Computed values

r2SCAN+rVV10 predicts that gamma-In2Se3 [P61] (at 300 K) has a 100 × F_cubic/F_harmonic at classical thermal displacements of 20, a percent 4-phonon contribution to τ⁻¹ of heat-carrying phonons of 8 and a percentage of lattice thermal conductivity from wave-like tunnelling of 12. r2SCAN+rVV10 predicts that rhombohedral potassium samarium selenide (KSmSe2) [R-3m] (at 300 K) has a 100 × F_cubic/F_harmonic at classical thermal displacements of 21, a percent 4-phonon contribution to τ⁻¹ of heat-carrying phonons of 11 and a percentage of lattice thermal conductivity from wave-like tunnelling of 2.